First-principles data

1. trigonal GaCsPH in No. 156: LDA volume of the conventional unit cell 86.26 Å³, number of formula units Z 1